## amorphous (PbO)0.387(La2O3)0.075(TeO2)0.538
r2SCAN+rVV10 results
remark: a learned potential made the glass
κ_min (Cahill-Pohl, 300 K): 0.44 W/(m·K)
Cahill-Pohl lower limit to the thermal conductivity at high T: 0.45 W/(m·K)
longitudinal wave velocity: 2.71 km s⁻¹
shear wave velocity: 1.43 km s⁻¹